Computed values

ZnGa2Te3Se in P1 by r2SCAN+rVV10 => energy above the convex hull 12 meV per atom, E_coh 3.08 eV/atom, density 5.55 g/cm3, energy of formation including the spin-orbit interaction -0.507 eV/atom
KEuZnS3 in Cmcm by r2SCAN+rVV10 => local magnetic moment on Eu 6.32 μB
Ca2Mg3Zn in R-3m by HSE (remark: doubtful: it includes the strain energy of another functional's geometry) => enthalpy of formation -0.1 eV/atom
Sr(NO3)2 in Pa-3 by r²SCAN => enthalpy of formation -1.2 eV/atom [expt.: formation enthalpy -978.2 kJ/mol (298 K)]
MoSe2 in P-6m2 by HSE06+D3 => calculated bandgap energy 1.5 eV [expt.: MoSe2 (P63/mmc): band gap 1.1 eV (indirect)]
Ti3CrB4 in Pmmm by r²SCAN => minimum B–B interatomic distance 1.76 Å, minimum chromium–boron bond distance d_min 2.35 Å, minimum titanium–boron bond distance d_min 2.35 Å
La2Sn2Te in R-3m by HSE => mean atomic volume 32 Å³/atom
Ba2Ir2In3 in C2/m by r²SCAN => interband imaginary permittivity ε″ at 3 eV 13, interband imaginary permittivity ε″ at 5 eV 5.6
ScAg2 in I4/mmm by r2SCAN+rVV10 => enthalpy of formation -0.3 eV/atom
GdCoGa2 in Cmmm by PBEsol+DMFT at 600 K with a fixed double counting, paramagnetic => DMFT bandgap Eg in the PM phase 0.0 eV, mass renormalisation factor within DMFT 1.27, Sommerfeld parameter γ per f.u. in dynamical mean-field theory (DMFT) 10.4 mJ/(mol K²), maximum DMFT instantaneous local moment √⟨m_z²⟩ 1.44 μB, largest persistent on-site moment along one axis in the paramagnetic DMFT solution 0.24 μB
Y3AlO6 in Cmc21, F on O's site, site 8b at 0.16 0.02 0.27 by r2SCAN with HSE06 band edges (remark: further charges may be stable) => E(0/+1) - E_VBM 5.01 eV, donor ionization energy (0/+1) 1.06 eV
ZrSb in P63/mmc by r2SCAN+rVV10 => Zr 4d contribution to N(EF) in states per eV per Zr atom 1.17, Sb 5s contribution to N(EF) in states per eV per Sb atom 0.003, Sb 5p contribution to N(EF) in states per eV per Sb atom 0.055
BiSbS3 in Pnma, random alloy by r2SCAN+rVV10 => mixing energy per atom (ΔE_mix) 0.4 meV per atom, regular-solution interaction parameter 0.004 eV per shared site, density 5.68 g/cm3, relative volume deviation from Vegard's law 0.2 %
Cs2Pt3Se4 in Fmmm by r²SCAN => enthalpy of formation -0.8 eV/atom
MgNbVO2F8 in Cm, uniaxial strain ∥ [100]: +2.4% by HSE06+D3(BJ) => lowest optical-branch frequency at the BZ center (negative for an imaginary mode) 52.07 1/cm
Cs3(BF4)F2 in Cmc2_1 by HSE => calculated Eg (direct) 6.75 eV, calculated Eg^SOC 6.74 eV
K2U2VSe6 in C2/m by r2SCAN+rVV10 => VB effective density of states at 300 K 1.6e+20 per cm³, spacing between the uppermost valence band and the next one of like spin 0.16 eV, E_VBM − E_VBM(opposite spin) 1.51 eV
Mn3S2Te in P6_3mc by GGA-PBEsol => enthalpy of formation -0.2 eV/atom
Ca2Ir3Si in R-3m by HSE => lowest optical-branch frequency at the BZ center (negative for an imaginary mode) 58.15 1/cm
cubic Laves phase ScIr2(110), ScIr termination above Ir and, on the other side, Ir termination above ScIr by r²SCAN => mean surface energy γ 2.27 J m⁻², mean direction-averaged surface stress (tensile positive) 2.3 N/m
Sr4Fe2WMoO12 in P-1 by r2SCAN+U shifted to the HSE06 gap => calculated offset of the absorption onset above the band gap 0.56 eV, direct absorption edge (α = 10 μm⁻¹) 1.38 eV, ideal solar cell efficiency η (thickness L = 0.5 μm, direct absorption) 3.3 %
CeAgPa2O8 in F222 by r²SCAN => absolute value of the spin moment μS at the Ag site (SOC included) 0.43 μB
Ag5CuS3 in C2/m by HSE => calculated Eg (direct) 0.72 eV, calculated Eg^SOC 0.59 eV, calculated lowest direct energy gap with spin–orbit effects 0.71 eV
C9H13ClNO2P in P-1 by r2SCAN+rVV10 => mean atomic volume 10 Å³/atom
Na2MnP2O7 in P-1 by r2SCAN+U => antiferromagnetic-to-paramagnetic transition temperature 5.4 K, mean-field estimate of the ordering temperature 11 K, paramagnetic Curie temperature θp -4.5 K, width of the magnon spectrum 1.6 meV, maximum spin wave speed c_max 0.59 km/s, lowest magnon propagation speed 0.11 km/s
Sr3Mg2Ga4 in C2/m by r²SCAN => Sr 4d contribution to N(EF) in states per eV per Sr atom 0.49, Ga 4s contribution to N(EF) in states per eV per Ga atom 0.025, Ga 4p contribution to N(EF) in states per eV per Ga atom 0.59
RbKNa2SeS in Imm2 by DD-r2SCANH => calculated bandgap energy 4.4 eV
MgSn2O5 in Cmcm, N atom occupying an O lattice site, 8f site, fractional coordinates 0, 0.31, 0.06 by HSE => acceptor ionization energy (−1/0) 2.06 eV, E_CBM - E(−1/0) 1.54 eV
Ti3Cu4 in I4/mmm, (001) plane strained biaxially by +2% by MS-B86bl => total magnetic moment per atom 0.1 μB/atom
Ti2InC MAX phase by BEEF-vdW => C33 241 GPa, C44 85.2 GPa, C66 108 GPa
AlTaO4 in C2/m, Ta-on-Al antisite defect by HSE => E(+1/+2) - E_VBM 4.29 eV, E_CBM - E(+1/+2) 1.46 eV, E(0/+1) - E_VBM 4.67 eV, donor ionization energy (0/+1) 1.07 eV, acceptor ionization energy (−1/0) 5.20 eV, E_CBM - E(−1/0) 0.54 eV
CdPd2(PO4)2 in Fddd by r²SCAN => electric field gradient (EFG) Vzz at cadmium nuclei 7.01 ×10²¹ V/m², asymmetry parameter of the electric field gradient at Cd 0.67, electric field gradient (EFG) Vzz at phosphorus nuclei 0.98 ×10²¹ V/m², asymmetry parameter of the electric field gradient at P 0.24